First-principles data

We ran r2SCAN meta-GGA on SrMg6Sn2 (P4/mmm) and found that its energy above hull (E_hull) is 49 meV atom⁻¹, its cohesion energy is 2.33 eV/atom, its DOS at E_F is 0.30 per eV per atom, its γ_bare is 6.30 mJ/(mol K²), its density ρ is 3.37 g/cm3 and its ΔE_f with SOC is -0.262 eV/atom.
We ran r2SCAN meta-GGA on LaMoGe3 (P63/mmc) and found that its energy above hull (E_hull) is 10 meV atom⁻¹, its cohesion energy is 4.75 eV/atom, its DOS at E_F is 0.32 per eV per atom, its γ_bare is 3.75 mJ/(mol K²) and its density ρ is 7.57 g/cm3.
We ran r2SCAN+U on BaTm2NiO5 (Immm) and found that its vibrational entropy at 50 K is 18.9 J/(mol K), its vibrational entropy at 100 K is 65.7 J/(mol K), its vibrational entropy at 200 K is 154.8 J/(mol K), its vibrational entropy at 298 K is 224.1 J/(mol K), its vibrational entropy at 600 K is 365.4 J/(mol K) and its vibrational entropy at 1000 K is 476.1 J/(mol K).
When ordered CuGa0.5Al0.5S2 (I-4) is calculated with r2SCAN meta-GGA, the equilibrium volume at room temperature is 18.67 Å³/atom, the theoretical density at a temperature of 300 K is 3.91 g/cm3, the static-lattice bulk modulus is 87 GPa, the 0 K bulk modulus is 85 GPa, the 300 K bulk modulus is 83 GPa and the Cp at room temperature is 88.8 J/(mol K).